{"compound": "CdTaO3F", "space_group": "P21/m", "method": "DFT (r2SCAN)", "electron effective mass [electron masses]": 0.67}
{"compound": "MgAg5Au6", "space_group": "Cmmm", "method": "DFT (r2SCAN)", "mean Bader charge (Mg) [e]": 1.64, "mean Bader charge (Ag) [e]": 0.15, "mean Bader charge (Au) [e]": -0.40}
{"compound": "wurtzite AlN", "system": "Co interstitial", "method": "hybrid DFT (HSE06)", "zero phonon line (electron capture at charge +2) [eV]": 4.19, "relaxation energy (electron capture at charge +2) [eV]": 0.72, "mean phonon energy (electron capture at charge +2) [meV]": 89, "lower bound on the Huang Rhys factor (electron capture at charge +2)": 8.0, "classical barrier to nonradiative capture (electron capture at charge +2) [eV]": 4.22, "emission peak if radiative (electron capture at charge +2) [eV]": 3.48}
{"compound": "O6 Sr2 Ta1 Tm1", "space_group": "P21/c, monoclinic", "system": "(10-1) facet, O-terminated, with O and O beneath, from the bulk band edges", "method": "DFT (r2SCAN)", "remark": "4f levels left out", "surface ionization energy [eV]": 6.33}